Crystal & Space group & Theory & Result \\
\hline
Ni6Ge2P & P-62m & DFT-PBEsol & volume of the conventional unit cell (Z = 1) 102.0 Å³; volume per atom 11.34 Å³ \\
cubic tantalum carbide & - & BLYP & unit-cell volume 92.66 Å³; number of formula units Z 4 \\
ZrSiC2 & R3m & WC & cell volume (hexagonal axes) 320.2 Å³; number of atoms in the cell 24; volume per atom 13.34 Å³ \\
YWO$_4$ & C2/c & DFT-r2SCAN & cell volume (24 atoms) 290.2 Å³; volume per atom 12.09 Å³ \\
CsAu$_3$S$_2$ & P-3m1 & DFT-PBEsol & volume of the conventional unit cell (Z = 1) 171.6 Å³ \\
MnTiSb2 & P-3m1 & MACE-MPA-0 (machine-learned potential) & volume of the conventional unit cell 84.34 Å³; number of atoms in the cell 4; volume per atom 21.08 Å³ \\
AuIrO$_2$ & P6$_3$/mmc & DFT (LDA) & unit cell volume 100.8 Å³; number of atoms in the cell 8; volume per atom 12.60 Å³ \\
Sr2MgAlN3 & Pc & DFT-r2SCAN & unit cell volume (14 atoms) 208.2 Å³ \\